Computed values

tetragonal Na2IF (No. 123) by DFT (r2SCAN) (remark: doubtful: it includes the strain energy of another functional's geometry) → mixing enthalpy with respect to Fm-3m NaI and Fm-3m NaF 370.8 meV atom⁻¹